Ag$_{2}$K$_{2}$CsCl$_{7}$ (space group I4/mmm) by r2SCAN+rVV10 -> energy above hull 11 meV/atom, cohesive energy 3.02 eV/atom, states at Fermi level 0.19 per eV per atom, unenhanced Sommerfeld coefficient 5.3 mJ/(mol K²), density 3.43 g/cm³
Ag$_{2}$YbSi$_{2}$ (space group I4/mmm) by DFT-r2SCAN -> energy above hull 0.0 meV/atom, cohesive energy 3.77 eV/atom, states at Fermi level 0.45 per eV per atom, unenhanced Sommerfeld coefficient 5.35 mJ/(mol K²), density 7.98 g/cm³, formation energy with spin-orbit coupling -0.359 eV/atom
MnSr$_{3}$N$_{3}$ (space group P6$_{3}$/m), +1% (0001) biaxial strain by PBEsol+DMFT -> electronic heat capacity coefficient γ 46.032 mJ/(mol K²)
SrMnAsF (space group P4/nmm) by DFT-r2SCAN -> isochoric heat capacity (50 K) 25.6 J/(mol K), isochoric heat capacity (100 K) 60.4 J/(mol K), isochoric heat capacity (200 K) 86.0 J/(mol K), isochoric heat capacity (298 K) 93.2 J/(mol K), isochoric heat capacity (600 K) 98.0 J/(mol K), isochoric heat capacity (1000 K) 99.2 J/(mol K)